Simulation summary

We ran r²SCAN on SmAuAs2 (samarium gold arsenide) in Cmce and found that its reflectance dip wavelength is 440 nm and its reflectance at the dip minimum is 47 %.
We ran r²SCAN on intermetallic MgZrNiPt in F-43m and found that its reflectance dip wavelength is 560 nm and its reflectance at the dip minimum is 39 %.
When intermetallic LaNi3In6 in Pmmn is calculated with r²SCAN, the reflectance dip wavelength is 480 nm and the reflectance at the dip minimum is 51 %.
When CaYIn4O8 (calcium yttrium indium oxide) in R3m is calculated with r²SCAN, the reflectance dip wavelength is 570 nm and the reflectance at the dip minimum is 3 %.
We ran r²SCAN on ZrIr4Zn2Ga in P4/mmm and found that its reflectance dip wavelength is 630 nm and its reflectance at the dip minimum is 45 %.
We ran r²SCAN on lanthanum aluminum germanide (LaAlGe) in P-6m2 and found that its reflectance dip wavelength is 520 nm and its reflectance at the dip minimum is 39 %.
We ran r²SCAN on LiLaZn2Ge2 in P-3m1 and found that its reflectance dip wavelength is 560 nm and its reflectance at the dip minimum is 49 %.
We ran r²SCAN on Sc5NbN6 (scandium niobium nitride) in C2/m and found that its reflectance dip wavelength is 600 nm and its reflectance at the dip minimum is 9 %.
We ran r²SCAN on tetragonal Heusler Rh2FeSn and found that its reflectance dip wavelength is 720 nm and its reflectance at the dip minimum is 49 %.
We ran r²SCAN on intermetallic Zn3Ga2Al2 in P-1 and found that its reflectance dip wavelength is 570 nm and its reflectance at the dip minimum is 77 %.
We ran r²SCAN on intermetallic Sr5LaAg6 in Immm and found that its reflectance dip wavelength is 550 nm and its reflectance at the dip minimum is 35 %.
When intermetallic Ca2MgIr2 in Immm is calculated with r²SCAN, the reflectance dip wavelength is 400 nm and the reflectance at the dip minimum is 38 %.